[r2SCAN shifted to the HSE06 gap] Nb2NiRuSn2 (I-42d): calculated excess of the optical onset over the energy gap = 0.53 eV, photon energy at which the direct absorption coefficient reaches 10 μm⁻¹ = 1.59 eV, direct contribution to the absorption coefficient at 589 nm = 66 per μm, η_max of an ideal 0.5 μm thick solar cell (direct transitions only) = 12.1 %
[r2SCAN+rVV10 shifted to the HSE06 gap] RaThBi₂ intermetallic (No. 166): calculated excess of the optical onset over the energy gap = 0.56 eV, photon energy at which the direct absorption coefficient reaches 10 μm⁻¹ = 1.02 eV, direct contribution to the absorption coefficient at 589 nm = 36 per μm, η_max of an ideal 0.5 μm thick solar cell (direct transitions only) = 2.7 %
[r2SCAN shifted to the HSE06 gap] lanthanum bismuth oxide (LaBiO₄) (No. 88): calculated excess of the optical onset over the energy gap = 0.05 eV, photon energy at which the direct absorption coefficient reaches 10 μm⁻¹ = 3.22 eV, direct contribution to the absorption coefficient at 589 nm = 0.00 per μm, η_max of an ideal 0.5 μm thick solar cell (direct transitions only) = 7.3 %
[r2SCAN+rVV10 shifted to the HSE06 gap] silver lead chloride (AgPb₅Cl₁₂) (No. 12): calculated excess of the optical onset over the energy gap = 0.01 eV, photon energy at which the direct absorption coefficient reaches 10 μm⁻¹ = 5.08 eV, direct contribution to the absorption coefficient at 589 nm = 1.8 per μm, η_max of an ideal 0.5 μm thick solar cell (direct transitions only) = 23.2 %
[r2SCAN+rVV10 shifted to the HSE06 gap] rubidium uranium sulfide (Rb₄US₅) (No. 87): calculated excess of the optical onset over the energy gap = 0.31 eV, photon energy at which the direct absorption coefficient reaches 10 μm⁻¹ = 2.44 eV, direct contribution to the absorption coefficient at 589 nm = 0.00 per μm, η_max of an ideal 0.5 μm thick solar cell (direct transitions only) = 13.7 %
[r2SCAN+rVV10 shifted to the HSE06 gap] silver bismuth neptunium sulfide (AgBiNpS₄) (No. 74): calculated excess of the optical onset over the energy gap = 0.51 eV, photon energy at which the direct absorption coefficient reaches 10 μm⁻¹ = 3.16 eV, direct contribution to the absorption coefficient at 589 nm = 0.55 per μm, η_max of an ideal 0.5 μm thick solar cell (direct transitions only) = 15.8 %
[r2SCAN shifted to the HSE06 gap] Na3Th2PuN6 (C2/m): calculated excess of the optical onset over the energy gap = 0.43 eV, photon energy at which the direct absorption coefficient reaches 10 μm⁻¹ = 2.30 eV, direct contribution to the absorption coefficient at 589 nm = 5.4 per μm, η_max of an ideal 0.5 μm thick solar cell (direct transitions only) = 18.0 %
[r2SCAN+rVV10 shifted to the HSE06 gap] K2SmTmTe4 (P2/m) (remark: 4f levels left out): calculated excess of the optical onset over the energy gap = 0.86 eV, photon energy at which the direct absorption coefficient reaches 10 μm⁻¹ = 2.89 eV, direct contribution to the absorption coefficient at 589 nm = 0.12 per μm, η_max of an ideal 0.5 μm thick solar cell (direct transitions only) = 9.0 %